Computed values

Crystal & Symmetry & Method & Remark & Result \\
\hline
Sr2ScGaO5 & Ima2 & DFT-r2SCAN & - & total spin moment 0.00 μB per formula unit \\
SSe$_{3}$V$_{2}$ & Pmn2$_{1}$, #31 & DFT-HSE06 & another spin order may be lower & total spin moment 2.27 μB/formula unit \\
O$_{4}$TaV & I4$_{1}$/a, #88 & r²SCAN+U & - & net moment per formula unit 2.00 μB \\
La$_{2}$MgO$_{6}$Ru & R$\bar{3}$, #148 & DFT-r2SCAN & - & total magnetic moment per formula unit 2.0 μB \\
MgN$_{6}$Ti$_{5}$ & C2/m, #12 & DFT-r2SCAN & - & net magnetic moment 0.00 μB per formula unit \\
CaCu$_{2}$S$_{4}$Th & P$\bar{3}$m1, #164 & DFT-r2SCAN & - & magnetic moment per formula unit 0.00 μB \\
CuO2 & Pnnm & r²SCAN+U+rVV10 & - & net magnetic moment 0.00 μB/formula unit \\
CoPdPt & P3m1, #156 & PW91 & other calculations of this phase find no net moment & total magnetic moment 2.6 μB per formula unit \\
Be$_{2}$Nb$_{5}$Si & I4/mcm, #140 & DFT-PBEsol & - & magnetic moment 0.00 μB per formula unit \\
Co$_{12}$N$_{3}$Pt$_{4}$ & I4/mmm, #139 & DFT-r2SCAN & - & total spin moment 22.77 μB/formula unit \\
CaSb$_{2}$Zn$_{2}$ & P$\bar{3}$m1, #164 & DFT-r2SCAN & - & total spin moment 0.00 μB per formula unit \\
Mn$_{3}$NiSi$_{4}$ & R3, #146 & DFT-r2SCAN & - & net magnetic moment per formula unit 5.18 μB \\